Calculated properties

Formula  Symmetry  Theory  Resistivity × MFP, worst axis [×10⁻¹⁶ Ω m²]  Transport spin polarisation [%]
Ni3Pt2Ga2  C2/m  r2SCAN  15.6  48